{"compound": "Ag2Cu3", "space_group": "C2/m", "method": "DFT (r2SCAN)", "unit-cell volume [Å³]": 139.8, "number of atoms in the cell": 10, "volume per atom [Å³]": 13.98}
{"compound": "Cd2MgTe4Zn", "space_group": "I-4", "method": "DFT (PBE)", "volume of the unit cell [Å³]": 551.1, "number of formula units Z": 2}
{"compound": "AlCaN3Ti", "space_group": "P6_3mc", "method": "DFT (PBE)", "unit cell volume [Å³]": 137.6, "number of atoms in the cell": 12}
{"compound": "Ni2RbSe3", "space_group": "R-3m", "method": "DFT (r2SCAN)", "unit-cell volume (hexagonal axes) [Å³]": 870.5, "number of atoms in the cell": 36}
{"compound": "BiCuPdS3", "space_group": "P2_12_12_1", "method": "DFT (r2SCAN)", "conventional cell volume [Å³]": 489.6, "number of atoms in the cell": 24}
{"compound": "B3PAs2", "space_group": "Imm2", "method": "PET-MAD-S 1.6 (machine-learned potential)", "unit cell volume (12 atoms) [Å³]": 155.6, "volume per atom [Å³]": 12.96}
{"compound": "SrCa3O4", "space_group": "Pm-3m", "method": "PET-OMAD-S (machine-learned potential)", "unit cell volume [Å³]": 115.6, "number of formula units Z": 1}
{"compound": "BaCl6Pb2", "space_group": "Pnma", "method": "HSEsol", "unit cell volume (Z = 4) [Å³]": 956.9, "volume per atom [Å³]": 26.58}
{"compound": "MgHgIrCu3", "space_group": "R3m", "method": "DFT (r2SCAN)", "conventional cell volume (hexagonal axes, 18 atoms) [Å³]": 266.2}
{"compound": "Mg2O3Zn", "space_group": "I4/mmm", "method": "DFT (r2SCAN)", "unit-cell volume [Å³]": 113.4, "number of formula units Z": 2}
{"compound": "O4PtV", "space_group": "I4_1md", "method": "DFT (r2SCAN)", "unit cell volume [Å³]": 248.2, "number of atoms in the cell": 24}
{"compound": "As2CrFe4", "space_group": "P4_2/mnm", "method": "DFT (PBE)", "cell volume [Å³]": 182.7, "number of atoms in the cell": 14}
{"compound": "InAlSTe", "space_group": "Pm", "method": "DFT (PBEsol)", "conventional cell volume [Å³]": 203.8, "number of formula units Z": 2}
{"compound": "stishovite (O2Si)", "method": "DFT (r2SCAN)", "volume of the unit cell [Å³]": 46.74, "number of formula units Z": 2, "volume per atom [Å³]": 7.790}
{"compound": "2H-NbSe2", "space_group": "P6_3/mmc", "method": "DFT (LDA)", "remark": "doubtful: a label or description may not fit the structure that was computed", "unit cell volume [Å³]": 124.3, "number of formula units Z": 2}
{"compound": "Nb3Ni2Si3Ge", "space_group": "Cm", "method": "r2SCAN+rVV10", "volume of the unit cell (18 atoms) [Å³]": 253.6, "volume per atom [Å³]": 14.09}
{"compound": "cubic AlSb", "method": "RPBE", "unit cell volume [Å³]": 247.5, "number of atoms in the cell": 8}
{"compound": "BaNa2P2Rb2", "space_group": "R-3m", "method": "r2SCAN+rVV10", "unit-cell volume (hexagonal axes) [Å³]": 634.0, "number of atoms in the cell": 21, "volume per atom [Å³]": 30.19}
{"compound": "Sb2Se2Te", "space_group": "R-3m", "method": "rVV10", "unit cell volume (hexagonal axes, 15 atoms) [Å³]": 450.4}
{"compound": "GaSb", "space_group": "P4_2/mnm", "method": "DFT (r2SCAN)", "unit cell volume [Å³]": 244.0, "number of formula units Z": 4, "volume per atom [Å³]": 30.50}
{"compound": "Al5Ti4", "space_group": "I4/mmm", "method": "DFT (r2SCAN)", "cell volume V [Å³]": 288.5, "number of formula units Z": 2}
{"compound": "MgSeTeZn", "space_group": "R3m", "method": "r2SCAN+rVV10", "volume of the unit cell (hexagonal axes, 12 atoms) [Å³]": 327.4}
{"compound": "Ga3InP4", "space_group": "Amm2", "method": "GFN1-xTB (tight binding)", "conventional cell volume [Å³]": 370.7, "number of formula units Z": 2}
{"compound": "Ti2N", "space_group": "P-3m1", "method": "MACE-MPA-0 (machine-learned potential)", "volume of the unit cell (Z = 1) [Å³]": 37.23}
{"compound": "AlRu2Ta", "space_group": "P4/mmm", "method": "MACE-MPA-0 (machine-learned potential)", "volume of the conventional unit cell (Z = 1) [Å³]": 59.36}
{"compound": "HfN8Nb2V2Zr3", "space_group": "P1", "method": "DFT (r2SCAN)", "cell volume [Å³]": 176.8, "number of atoms in the cell": 16}
{"compound": "F6FeLiPt", "space_group": "P-31c", "method": "PBE+U", "cell volume V [Å³]": 222.3, "number of atoms in the cell": 18}
{"compound": "GeN2Zn", "space_group": "R3m", "method": "PET-OMAD-S+D3(BJ) (machine-learned potential)", "unit cell volume (hexagonal axes, 12 atoms) [Å³]": 135.3}
{"compound": "In2LaPd", "space_group": "Cmcm", "method": "DFT (PBEsol)", "volume of the conventional unit cell (Z = 4) [Å³]": 368.3}
{"compound": "Mg2Pd3Zn", "space_group": "P4/mmm", "method": "r2SCAN+SOC", "unit cell volume (Z = 1) [Å³]": 90.48}
{"compound": "ferroelectric LiNbO3", "space_group": "R3c", "method": "DFT (PBEsol)", "volume of the conventional unit cell (hexagonal axes, 30 atoms) [Å³]": 315.6}
{"compound": "HfPRu", "space_group": "P-62m", "method": "DFT (r2SCAN)", "conventional cell volume [Å³]": 134.0, "number of atoms in the cell": 9}